r2SCAN+U shifted to the HSE06 gap predicts that monoclinic Cu5Cr2O2(PO4)4 (C2, No. 5) has a refractive index at 589 nm (nearly perpendicular to the bc plane) of 1.89, a refractive index at 589 nm (along b) of 1.98 and a refractive index at 589 nm (at 9° from c) of 2.04. r2SCAN+rVV10 shifted to the HSE06 gap gives rhombohedral YOBr (R-3m, No. 166) a refractive index at 589 nm (across c) of 1.97 and a refractive index at 589 nm (along c) of 1.98. r2SCAN shifted to the HSE06 gap predicts that Fr2KGa9 (I-4m2) has a refractive index at 589 nm (across c) of 4.37 and a refractive index at 589 nm (along c) of 5.53. r2SCAN shifted to the HSE06 gap predicts that Li6TeO6 (R-3) has a refractive index at 589 nm (across c) of 1.71 and a refractive index at 589 nm (along c) of 1.72. r2SCAN shifted to the HSE06 gap predicts that rhombohedral AlSiP (R3m, No. 160) has a refractive index at 589 nm (across c) of 3.25 and a refractive index at 589 nm (along c) of 3.32. r2SCAN shifted to the HSE06 gap gives orthorhombic Sb3PoO9 (Cmcm, No. 63) a refractive index at 589 nm (along a) of 2.65, a refractive index at 589 nm (along b) of 2.60 and a refractive index at 589 nm (along c) of 3.02. r2SCAN shifted to the HSE06 gap + spin-orbit coupling predicts that PbGa2Se2S2 (Cccm) has a refractive index at 589 nm (along a) of 3.05, a refractive index at 589 nm (along b) of 3.20 and a refractive index at 589 nm (along c) of 3.05. r2SCAN+rVV10 shifted to the HSE06 gap predicts that tetragonal RbTcO2F4 (P-421m, No. 113) has a refractive index at 589 nm (across c) of 1.72 and a refractive index at 589 nm (along c) of 1.70. r2SCAN shifted to the HSE06 gap predicts that FeGeOSe (Pca21) has a refractive index at 589 nm (along a) of 2.78, a refractive index at 589 nm (along b) of 2.62 and a refractive index at 589 nm (along c) of 3.05. r2SCAN+rVV10 shifted to the HSE06 gap predicts that TlGdZnS3 (Cmcm) has a refractive index at 589 nm (along a) of 2.67, a refractive index at 589 nm (along b) of 2.60 and a refractive index at 589 nm (along c) of 2.61. r2SCAN shifted to the HSE06 gap gives monoclinic K3NaPt2O6 (C2/m, No. 12) a refractive index at 589 nm (perpendicular to the ab plane) of 2.07, a refractive index at 589 nm (along b) of 2.36 and a refractive index at 589 nm (along a) of 2.36. r2SCAN+rVV10 shifted to the HSE06 gap predicts that orthorhombic Rb2CrTiS4 (Fddd, No. 70) has a refractive index at 589 nm (along a) of 2.44, a refractive index at 589 nm (along b) of 1.97 and a refractive index at 589 nm (along c) of 2.23. Experiment gives Sr2SiO4 (Pnma) a refractive index of 1.756 (orthorhombic, at 589 nm, greatest principal value). r2SCAN shifted to the HSE06 gap predicts that α'-Sr2SiO4 (Pnma, No. 62) has a refractive index at 589 nm (along a) of 1.77, a refractive index at 589 nm (along b) of 1.74 and a refractive index at 589 nm (along c) of 1.74. r2SCAN shifted to the HSE06 gap + spin-orbit coupling gives RbKPb2As2 (P3m1) a refractive index at 589 nm (across c) of 3.90 and a refractive index at 589 nm (along c) of 2.82. r2SCAN shifted to the HSE06 gap gives orthorhombic Li2PdTeO6 (Pnn2, No. 34) a refractive index at 589 nm (along a) of 2.23, a refractive index at 589 nm (along b) of 2.46 and a refractive index at 589 nm (along c) of 2.43. r2SCAN+rVV10 shifted to the HSE06 gap gives monoclinic C6H3ClF3NO (P21/c, No. 14) a refractive index at 589 nm (at 31° from c) of 1.47, a refractive index at 589 nm (at 43° from a) of 1.87 and a refractive index at 589 nm (along b) of 1.91.